First-principles data

## C40 TiSi2 (P6222)
DFT (r2SCAN) results
volume of the unit cell (Z = 3): 125.8 Å³

## InCaSI (R3m)
rVV10 results
cell volume (hexagonal axes): 382.9 Å³
number of formula units Z: 3
volume per atom: 31.91 Å³

## SnPbCs2I5Br (Pmmm)
DFT-PBEsol results
conventional cell volume (10 atoms): 461.6 Å³

## MnNaBr3 (R-3)
r2SCAN+U+rVV10 results
unit cell volume (hexagonal axes, Z = 6): 813.0 Å³

## ZnMgBa2N (P4/mmm)
r2SCAN+rVV10 results
unit cell volume: 135.7 Å³
number of atoms in the cell: 5
volume per atom: 27.15 Å³

## C17H16AgClN2 (P-1)
r2SCAN+rVV10 results
unit cell volume: 737.0 Å³
number of formula units Z: 2

## Zn3CuO4 (Cm)
vdW-DF2 results
unit cell volume: 208.9 Å³
number of atoms in the cell: 16

## Ir2Ti (Cmmm)
HSEsol results
unit cell volume (12 atoms): 168.8 Å³
volume per atom: 14.07 Å³